Calculated properties

hexagonal Pb(SeH)I [P6₃mc] by r2SCAN shifted to the HSE06 gap + SOC => no(589 nm) 2.99, refractive index nc at 589 nm 2.62
Rb2USb3O12 [R-3m] by r²SCAN => electric field gradient Vzz at Rb -0.01 ×10²¹ V/m², electric field gradient Vzz at Sb 4.37 ×10²¹ V/m², asymmetry parameter of the electric field gradient at Sb 0.41, magnitude of the Sb quadrupole coupling constant 57.4 MHz, frequency of the uppermost Sb NQR line 16.7 MHz
Ni2Zn3Si [Fd-3m] by r²SCAN => zero-point volume expansion 0.60 % of volume, average atomic volume at room temperature 12.56 Å³/atom, ρ(300 K) 7.53 g/cm³, static-lattice bulk modulus 152 GPa, bulk modulus B at 0 K 148 GPa, bulk modulus B at room temperature 143 GPa
monoclinic Cu₂Mg₁₁O₁₃ [C2/m] by r²SCAN => DOS effective mass md* of the conduction band 12 m_0, Nc at room temperature 1e+21 per cm³, energy of the next same-spin conduction band above the lowest conduction band 0.00 eV, effective mass (holes) 7.0 m_0, density-of-states mass md* for holes 7.9 m_0, effective density of states for holes at room temperature 5.5e+20 per cm³
tetragonal Ca₂PtZn₄Ga₃ [P4̄m2] by r²SCAN => unscreened free-electron (Drude) plasma energy 5.29 eV, lowest unscreened intraband plasma energy over electric-field directions 3.88 eV, ħω of the lowest plasmon 12.96 eV, plasmonic FOM (−Re ε/Im ε) at 633 nm 0.42, total solar absorptance of an opaque surface 32 %, visible light transmission (VLT) through a 10 nm film 26 %
tetragonal AlCrIrO₆ [P4₂nm] by r2SCAN+U => hydrostatic pressure coefficient of the energy gap -3.3 meV/GPa, computed slope of Eg versus the natural logarithm of volume 0.79 eV, computed aV (lowest direct gap) 0.76 eV, normalized volume derivative of the magnetic moment, (V/M)(dM/dV) 1.14, bulk modulus (K) 241 GPa
monoclinic Nb₄AsP₃ [C2], biaxial ε∥ = -1.5%, (001) plane by r²SCAN (remark: without LO-TO splitting) => highest Γ-point phonon frequency 411 cm⁻¹
cubic diamond (carbon), complex of a C self-interstitial and a substitutional Ge atom by HSE06 (remark: Ge_C–C_i(-2) may not be converged; shallow levels aren't counted) => lowest stable charge state -2 e
tetragonal MgMn₅O₈ [I4̄m2], at a temperature of 600 K by r2SCAN+U => a-axis lattice thermal conductivity 7.9 W/(m·K), lattice thermal conductivity κl in the b direction 7.9 W/(m·K), κph ∥ c 4.2 W/(m·K)
orthorhombic Sr₂HfO₄ [Pbam], biaxial ε∥ = -1.5%, (001) plane by vdW-DF3-opt1 => total energy per atom referenced to zero strain 5.434 meV atom⁻¹, average in-plane stress (tensile positive) -3.890 GPa
tetragonal Zr₃Si [P4₂/n], at a temperature of 300 K by r²SCAN (remark: metallic, and in good metals electrons carry most of the heat; the lattice part leaves out scattering by electrons, so may be too high) => κL along a in a single 100 nm grain 3.0 W/(m·K), b-axis lattice thermal conductivity of a single 100 nm grain 3.0 W/(m·K), c-axis lattice thermal conductivity of a single 100 nm grain 4.2 W/(m·K)
tetragonal ZrNi₆Ga [P4/mmm] by r²SCAN => Drude plasma energy ħΩ_p 2.89 eV, r.m.s. Fermi speed 2.63 ×10⁵ m/s, ρ0λ product 20.6 ×10⁻¹⁶ Ω m², lowest Drude plasma frequency 2.79 eV, Drude plasma energy (maximum over directions) 2.94 eV, product of resistivity and electron mean free path along the most favourable axis 19.6 ×10⁻¹⁶ Ω m²
rhombohedral hafnium disulfide [R3̄m], Li at an interstitial site by HSE06 => (+/0) level relative to the valence band maximum 1.80 eV, (+/0) level's depth below the conduction band minimum 0.02 eV
orthorhombic Co₃Rh₃Pt₂ [Pmmm] by r²SCAN => Co spin moment magnitude (with SOC) 2.20 Bohr magnetons, Pt spin moment magnitude (with SOC) 0.32 Bohr magnetons, net spin magnetisation including spin-orbit coupling 9.16 μB per formula unit
rhombohedral Sn₅O(AsO₄)₆ [R3̄] by r²SCAN => formation energy per atom -1.46 eV per atom
C13H16Ru [P212121], at 4 GPa by HSE06+D3 => computed band-gap energy 4.19 eV
δ-gallium selenide [P6₃mc], uniaxial [11̄00] strain of +2%, laterally clamped by rVV10 (remark: without LO-TO splitting) => highest Γ-point phonon frequency 283 cm⁻¹ [lab value: unstrained GaSe (ε, P-6m2): highest zone-centre phonon = 308 cm⁻¹ (298 K, A1' mode, Raman)]
ZnAl5 [Amm2] by r²SCAN => formation energy per atom 0.06 eV per atom
TbZn (110) grown on SrBi₂O₄ (100) by r2SCAN+rVV10 (remark: this method failed a lab check: work of separation) => ideal work of separation 1.22 J/m2
tetragonal TaNbGe₂As₂ [P4mm] by r²SCAN => electron occupation of the 4p subshell per germanium atom 2.7, electron occupation of the 4s subshell per arsenic atom 1.6, mean energy of the filled arsenic 4s states measured from the Fermi level -11.54 eV, electron occupation of the 4p subshell per arsenic atom 3.5, mean energy of the filled arsenic 4p states measured from the Fermi level -3.78 eV
aluminum magnesium tantalum oxide glass (Mg/(Al+Mg+Ta) = 0.14, Ta/(Al+Mg+Ta) = 0.06) by r2SCAN+rVV10 (remark: a learned potential made the glass) => high-frequency dielectric constant 2.90, static dielectric constant 9.44
KBr (100) grown on SrSe (100) by r2SCAN+rVV10 => ideal work of separation 0.600 J/m2, shortest interatomic distance across the interface 3.21 Å, interface dipole potential -0.469 eV
NaSi2N3 [Cmc21] by r²SCAN => 1D u_rms(Na) at 298 K 0.091 Å, 1D u_rms(Si) at 298 K 0.051 Å, 1D u_rms(N) at 298 K 0.064 Å
cubic Ba₂IrNiO₆ [Fm3̄m] by vdW-DF-C09 => density of states N(E) averaged over approximately EF ± 0.4 eV 0.527 states/eV per atom, spin polarization ratio near the Fermi energy 2.95 %, largest local magnetic moment (spin contribution) 1.653 Bohr magnetons